First-principles data

compound & space group & theory & cell volume V (8 atoms) [Å³] \\
\hline
TaKO$_{2}$ & No. 194 & HSE06 & 100.0 \\